First-principles data

[DFT-r2SCAN] vacancy-ordered double perovskite Cs2SnCl6 (Fm-3m) (remark: doubtful): harmonic average of the effective mass of holes over crystal directions = 1.880 m_e